Computed values

Calculations on a chlorine dopant on a fluorine site in zirconium tetrafluoride (space group P2_1/c) (4e site at (0.14, 0.66, 0.52), most favorable growth conditions for the defect) with r2SCAN with HSE06 band edges (remark: further charges may be stable) yield a formation energy ΔEf with the Fermi level at the center of the bandgap of 0.76 eV.

Calculations on C4H9NOS2 (space group P-1) with r2SCAN+rVV10 shifted to the HSE06 gap yield a refractive index n for 589 nm light polarised at 41° to the c axis of 1.67, a 589 nm refractive index along an indicatrix axis inclined at 38° to a of 1.76 and a refractive index at 589 nm in a direction 41° from the b axis of 1.84.

With r2SCAN with HSE06 band edges, we obtain for a tin dopant on a bismuth site in Ca2BiO2(AsO4) (space group Cmc2_1) (at the allowed chemical potentials that minimize its formation energy) a formation energy ΔEf with the Fermi level at the center of the bandgap of 1.54 eV.

Calculations on OsSbTe (space group P2_1/c) with r2SCAN yield an average Bader volume of Os of 20.1 Å³, an average Bader volume of Sb of 22.7 Å³ and an average Bader volume of Te of 24.6 Å³.

Calculations on the potassium rubidium cadmium phosphide K3RbCdP2 (space group R3m) with WC yield a calculated lowest direct band-gap energy E_dir of 0.860 eV.

With r2SCAN, we obtain for the yttrium rhodium tin silicide Y2RhSnSi (space group C2/m) (remark: metallic, and in good metals electrons carry most of the heat) a ratio of bulk to shear moduli (K/G) of 1.68, a longitudinal speed of sound of 5.09 km/s, a S-wave velocity VS of 2.93 km/s, an average acoustic velocity of 3.25 km/s, a θD of 347 K and a lower limit of lattice thermal conductivity of 0.78 W/(m·K).

With r2SCAN+rVV10, we obtain for C14H14N2 (space group P-1) an energy above the ground-state hull of 193 meV per atom, a cohesive energy of the solid of 5.00 eV per atom and a density ρ of 1.28 g/cm3.

With r2SCAN, we obtain for the La-Cu-Al compound LaCu2Al10 (space group Fmmm) a K0 of 89 GPa.

With r2SCAN+rVV10, we obtain for trigonal Ge2Sb2Te5(0001) covered by antifluorite Be2C(111) a W_sep of 0.38 J m⁻², a minimum interfacial distance of 2.82 Å and an interface dipole barrier of -0.42 eV.

With HSE06, we obtain for ZrAsSe (space group Immm) a lowest optical-branch frequency at the BZ center (negative for an imaginary mode) of 84.36 cm^-1.

With r2SCAN, we obtain for a (0001) slab of ilmenite-type calcium stannate (Ca termination above 3 O, from the bulk band edges) a surface electron affinity χ of 0.66 eV.

Calculations on a (110) slab of potassium mercury telluride K2HgTe2 (space group I-42d) with r2SCAN+rVV10 yield an E_vac − E_VBM of 4.72 eV.

Calculations on the (110) surface of Ti4Al5 (space group I4/mmm) (6.1 Å film) with PBEsol yield a surface formation energy of 2.04 J m⁻².

Calculations on the Sr-Pt-Al compound SrPtAl11 (space group C2/m) with r2SCAN yield a ħω_p of 6.00 eV, an rms band velocity at the Fermi level of 8.48 ×10⁵ m/s, a ρ·λ of 12.5 ×10⁻¹⁶ Ω m², an ωp,min of 4.85 eV, a highest plasma frequency ωp in any direction of 7.18 eV and a ρλ along the most favorable axis of 9.05 ×10⁻¹⁶ Ω m².

With r2SCAN with HSE06 band edges, we obtain for the silver vacancy in silver permanganate (space group P2_1/c) a trap level Et − Ev (0/−) of 0.18 eV and a trap depth Ec − Et (0/−) of 1.26 eV.

With r2SCAN+rVV10, we obtain for the Ca-Sn-Bi compound CaSn2Bi (space group P4/mmm) a volume-normalised absorption cross-section of a small spherical particle in water over 400–700 nm of 12 μm²/μm³ and a volume-normalised absorption cross-section of a small spherical particle in water over 700–1350 nm of 2.0 μm²/μm³.